monoclinic O6ThV2 (C2/m) by r²SCAN → maximum local moment m_max 0.77 μ_B, net magnetization 0.00 T, energy of the lowest non-ferromagnetic order relative to the ferromagnetic state -2.6 meV per magnetic atom